Computed values

rutile tin dioxide, oxygen–tin divacancy (V(O)–V(Sn)) by PBE0 (remark: v_O–v_Sn can rearrange into a lower defect) → trap level E_t − E_v (-1/-2) 2.32 eV
Mg1 Ni2 O4 (space group I4_1/amd) by r2SCAN+U → Ni magnetic moment 0.98 μ_B
Ac5 Np2 O12 (space group P1) by r2SCAN+U → cell volume per atom 18 Å3/atom
Pnma SrHfO3(101) on P63/mmc Ru(10-10) by r2SCAN+rVV10 (remark: this method missed its lab check) → static ε_zz of the film (z along the normal) 27.9
Co4 Ga4 Y3 (space group I-43m) by r2SCAN → per-atom electron population of the occupied Y(4d) states 2.1, occupied Y 4d band center relative to the Fermi level -2.31 eV, per-atom electron population of the occupied Co(3d) states 7.9, occupied Co 3d band center relative to the Fermi level -1.93 eV, per-atom electron population of the occupied Ga(4s) states 1.2, occupied Ga 4s band center relative to the Fermi level -6.74 eV
Ge3 S2 Se1 (space group P2_1/m), conduction-band electrons by HSE06+SOC → (PF/τ)_max (300 K) 19 ×10¹⁰ W/(m K² s), (PF/τ)_max (600 K) 52 ×10¹⁰ W/(m K² s)
Cl6 Co2 Zn1 (space group C2/c) by r2SCAN+U+rVV10 → electron DOS effective mass 26 m₀, effective DOS N_c (T = 300 K) 3.3e+21 cm^-3, separation between the lowest conduction band and the next one of the same spin 0.00 eV, effective mass of holes 5.4 m₀, hole density-of-states effective mass 6.6 m₀, effective DOS N_v (T = 300 K) 4.3e+20 cm^-3
film of Si(111) on ScAlN2(010) [wurtzite (10-10)] by r2SCAN+rVV10 with HSE06 band edges → valence band discontinuity ΔE_v (positive if higher in the film) 2.13 eV, conduction band discontinuity ΔE_c (positive if higher in the film) -0.966 eV
Br1 H1 Pt1 (space group Ama2) by r2SCAN+rVV10 → hole mass along the a-axis 1.2 m₀, hole mass along the b-axis 2.8 m₀, hole effective mass along [001] 3.1 m₀
MgGaN (space group P4/nmm) by r2SCAN → Ga 4s partial density of states at the Fermi level per eV per Ga atom 0.049, Ga 4p partial density of states at the Fermi level per eV per Ga atom 0.14, N 2p partial density of states at the Fermi level per eV per N atom 0.051
Pt8 W1 (space group I4/mmm) by r2SCAN → W 5d partial density of states at the Fermi level per eV per W atom 0.54, Pt 5d partial density of states at the Fermi level per eV per Pt atom 0.82
Ge4 Pb3 Sn1 (space group P3m1) by PBEsol → near-Fermi-level density of states (DOS, window half-width ≈ 0.2 eV) 0.276 states/eV per atom
F1 O6 Pa1 Se2 (space group C2/c) by HSE06 → calculated direct gap E_g^dir 4.41 eV, calculated E_g^SOC 4.20 eV, calculated lowest direct bandgap including spin-orbit interaction 4.25 eV
arsenic trisulfide (As2S3) (space group R-3m) by r2SCAN+rVV10 → modulus of elasticity in shear 27.3 GPa, Young's modulus of elasticity 67.3 GPa, Poisson's ratio ν 0.23, density 4.01 g/cc, inverse volume compressibility 34.6 GPa, Ranganathan–Ostoja-Starzewski anisotropy index 2.6; vs lab value: As2S3 (amorphous): Poisson's ratio = 0.295, bulk modulus = 13 GPa (adiabatic); As2S3 (amorphous, glass): shear modulus = 6.48 GPa, Young's modulus = 15.8 GPa; As2S3 (monoclinic, P21/c): density = 3.43 g/cm³
non-crystalline Ta0.58Y0.37Hf0.05O2.1 by r2SCAN+rVV10 (remark: a learned potential made the glass) → harmonic specific heat at 100 K 0.141 J/g·K, harmonic specific heat at 150 K 0.207 J/g·K, harmonic specific heat at 200 K 0.258 J/g·K, harmonic specific heat at 250 K 0.296 J/g·K, harmonic specific heat at 300 K 0.324 J/g·K, harmonic specific heat at 400 K 0.360 J/g·K
Ga1 In1 Te4 Zn1 (space group I-4) by HSE06+SOC → intrinsic Seebeck coefficient along the a axis at 900 K -386 μV/K, intrinsic Seebeck coefficient along the c axis at 900 K -109 μV/K